Simulation summary

[r²SCAN] triclinic KGeH2 (space group P1, no. 1): mean Bader basin volume (K) = 23.0 Å³, mean Bader basin volume (Ge) = 32.0 Å³, mean Bader basin volume (H) = 11.7 Å³
[HSE06 + spin-orbit coupling] monoclinic ScLaGe2O7 (space group C2, no. 5), CB electrons: Seebeck coefficient at 600 K (doping 1e+18 per cm³) = -489 μV/K, Seebeck coefficient at 600 K (doping 1e+19 per cm³) = -294 μV/K, Seebeck coefficient at 600 K (doping 1e+20 per cm³) = -121 μV/K
[r²SCAN] monoclinic InCsP2O7 (space group P21/c, no. 14), at 300 K: lattice thermal conductivity within one 100 nm grain (c) = 0.83 W/(m K)
[r²SCAN] MgIn2S4 (space group Fd-3m): density = 4.03 g/cm³, energy above competing phases = -10 meV/atom, cohesive energy = 3.66 eV/atom [measured: density = 4.132 g/cm³ (spinel, X-ray density)]
[r²SCAN] Bi12SiO20 (space group I23), at 300 K: frequency below which heat is carried in 100 nm grains (50%) = 28 cm-1, frequency below which heat is carried in 100 nm grains (90%) = 333 cm-1
[LDA+U] LiNbO3-type TiMgO3, Te dopant on a Mg site, 1 in 8: net spin moment of the cell = 2 μB, largest spin moment on one atom = 0.559 μB
[r²SCAN] orthorhombic PdNiY2 (space group Pmn21, no. 31): colour CIELAB (L*) = 79, colour CIELAB (a*) = -1, colour CIELAB (b*) = 3, colour CIELAB (C*) = 3
[HSE] monoclinic Co3CuLiO8 (space group C2/m, no. 12): sizes of the largest moments within atomic spheres (Co) = 0.98 μB, sizes of the largest moments within atomic spheres (Cu) = 0.58 μB, sizes of the largest moments within atomic spheres (O) = 0.11 μB
[r²SCAN+rVV10] a-Ge0.27Te0.17Se0.56 (remark: a learned potential made the glass; this method failed its lab check; its conductivities tend to be low): Allen-Feldman thermal conductivity at 300 K = 0.136 W/(m K), thermal diffusivity at 300 K = 0.111 mm²/s
[r²SCAN+SOC] orthorhombic Zr2Hf2CN (space group Cmmm, no. 65): density of states within about 0.2 eV of the Fermi level = 0.480 states/eV per atom
[r²SCAN] Pt2B (space group P63/mmc): formation energy = -0.19 eV/atom
[r²SCAN+rVV10] MoGa6Al7Sb6As7O (space group P1): volume = 24.6 Å³/atom
[r²SCAN] orthorhombic Cs2TeO4 (space group Pnma, no. 62): volume = 23.9 Å³/atom
[r²SCAN+rVV10] SmSI-type HfNCl, at 600 K: lattice thermal conductivity = 5.9 W/(m K), isotopically pure lattice thermal conductivity = 6.0 W/(m K), lattice thermal conductivity in 100 nm grains = 4.5 W/(m K), lattice thermal diffusivity = 2.6 mm²/s, isochoric heat capacity = 2.30 MJ/(m³ K), heat capacity weighted anharmonic linewidth percent of frequency = 2.0
[DFT-LDA] SrAg4 (space group I4/mmm), (100) surface, 8.6 Å film: work function = 3.72 eV
[r²SCAN] monoclinic La5B2N6 (space group C2/m, no. 12): resistivity rise at 300 K = 0.43 % per K, resistivity at 77 K = 5.8 μΩ cm, resistivity of 8nm wire along best of three axes at 300 K = 65 μΩ cm, current weighted mean free path at 300 K = 12 nm, Drude lifetime at 300 K = 24 fs, electronic thermal conductivity by Wiedemann Franz at 300 K = 13 W/(m K)